Gd3GaO [Pm-3m] / PBEsol+SOC (remark: not the ground state) / magnetic moment: 21.11 μB per formula unit
Y₂FeMoO₇ [Imma] / r2SCAN+U (remark: the magnetic order is undecided) / magnetic moment: 1.00 μB per formula unit
Sc₂B [Pmmm] / DFT (r2SCAN) (remark: the magnetic order is undecided) / magnetic moment: 0.4 μB per formula unit
RbThTiS₄ [P4/nmm] / hybrid DFT (HSE06) / magnetic moment: 0.00 μB per formula unit
Co₃Ni₁₃ [Amm2] / r2SCAN+rVV10 / magnetic moment: 15.08 μB per formula unit
CuNi₃Pd₂Te₈ [R3m] / DFT (r2SCAN) / magnetic moment: 0.29 μB per formula unit
W₃NiB₃ [Cmcm] / DFT (r2SCAN) / magnetic moment: 0.00 μB per formula unit
Pt₁₀NiPd [P2/m] / DFT (r2SCAN) (remark: another spin order may be lower) / magnetic moment: 2.13 μB per formula unit
TaIrP [Pnma] / DFT (r2SCAN) / magnetic moment: 0.00 μB per formula unit
Li₂PtSi [F4̄3m] / DFT (r2SCAN) / magnetic moment: 0.00 μB per formula unit
Mg₄Cd₂N [I4₁/amd] / DFT (r2SCAN) / magnetic moment: 0.00 μB per formula unit
Cd₈Si₈Sb₁₅Se [C2] / HSEsol / magnetic moment: 0.00 μB per formula unit
Co₃Cu [P4/mmm] / mBEEF (remark: another spin order may be lower) / magnetic moment: 5.40 μB per formula unit
Li₃NiNCl [Pmm2] / DFT (r2SCAN) / magnetic moment: 0.00 μB per formula unit
Gd₃CuO₆ [P1̄] / DFT (PBEsol) (remark: other calculations of this phase find no net moment) / magnetic moment: 21.0 μB per formula unit
LiSiBO4 [P3121] / DFT (r2SCAN) / magnetic moment: 0.00 μB per formula unit
BaBe2Si2O7 [Pmn21] / DFT (r2SCAN) / magnetic moment: 0.00 μB per formula unit
Rb₃Zn₄As₄Br [Amm2] / DFT (r2SCAN) / magnetic moment: 0.00 μB per formula unit
L11 CuNi / DFT (r2SCAN) (remark: doubtful) / magnetic moment: 0.26 μB per formula unit
Y₃Ni₂ [C2/m] / DFT (r2SCAN) / magnetic moment: 0.37 μB per formula unit
TlPdCl6 [C2/m] / r2SCAN+rVV10 / magnetic moment: 0.00 μB per formula unit
NaLiCoS₂ [Cm] / DFT (r2SCAN) / magnetic moment: 0.00 μB per formula unit
Nb₃Rh₇ [C2/m] / r2SCAN+rVV10 / magnetic moment: 0.00 μB per formula unit
ZnOsF₆ [P3] / DFT-LDA (remark: another spin order may be lower) / magnetic moment: 2.00 μB per formula unit